| Compound | Space group | Theory | Result |
|---|---|---|---|
| Li2NiW2O8 | P-1 | PET-OMat-S (machine-learned potential) | conventional cell volume 141.0 Å³; number of formula units Z 1; volume per atom 10.85 Å³ |
| IrNiMg2O6 | P2_1/c, monoclinic | r²SCAN | conventional cell volume (20 atoms) 195.2 Å³ |